DFT results

BeMgTe<sub>2</sub> (#122), fluorine interstitial
functional: the study of a defect (r2SCAN+rVV10, against HSE06's band edges, with one trapped carrier's self-interaction removed)
mid-gap defect formation energy in the most favourable chemical-potential limit: 1.02 eV
energy to form the interstitial from its elemental reservoir at a mid-gap Fermi level: -3.85 eV

MgAg<sub>2</sub>GeSe<sub>4</sub> (#82), lithium interstitial
functional: the study of a defect (r2SCAN+rVV10, against HSE06's band edges)
mid-gap defect formation energy in the most favourable chemical-potential limit: 0.69 eV
energy to form the interstitial from its elemental reservoir at a mid-gap Fermi level: -1.52 eV

ReSeS (P-1), As on Se's site
functional: the study of a defect (r2SCAN+rVV10, against HSE06's band edges)
mid-gap defect formation energy in the most favourable chemical-potential limit: 0.40 eV

Be<sub>5</sub>Sb<sub>2</sub>Te<sub>4</sub> (#62), hydrogen interstitial
functional: the study of a defect (r2SCAN+rVV10, against HSE06's band edges)
mid-gap defect formation energy in the most favourable chemical-potential limit: 1.75 eV

orthorhombic calcium metagermanate perovskite, chlorine interstitial
functional: the study of a defect (r2SCAN, against HSE06's band edges)
mid-gap defect formation energy in the most favourable chemical-potential limit: 7.72 eV
interstitial incorporation energy of chlorine from its elemental phase, with the Fermi level at the centre of the band gap: 6.52 eV

FeSbSe (#14), cobalt dopant on an iron site
functional: the study of a defect (r2SCAN, against HSE06's band edges)
mid-gap defect formation energy in the most favourable chemical-potential limit: -0.19 eV

yttrium oxytelluride (#164), hydrogen interstitial
functional: the study of a defect (r2SCAN+rVV10, against HSE06's band edges)
mid-gap defect formation energy in the most favourable chemical-potential limit: 0.44 eV

NiB32As32 (P-43m), interstitial H
functional: the study of a defect (r2SCAN, against HSE06's band edges)
mid-gap defect formation energy in the most favourable chemical-potential limit: 2.13 eV

Zn4SeS3 (P3m1), P on S's site
functional: the study of a defect (r2SCAN+rVV10, against HSE06's band edges, with one trapped carrier's self-interaction removed)
mid-gap defect formation energy in the most favourable chemical-potential limit: 0.26 eV